ordered AlSe₀.₇₅S₀.₂₅ (space group P3m1); MACE-MPA-0+D3(BJ) (machine-learned potential); volume of the unit cell: 189.6 Å³; number of atoms in the cell: 8
cerium rhodium arsenide CeRhAs (space group Pnma); r²SCAN; volume of the unit cell: 243.1 Å³; number of formula units Z: 4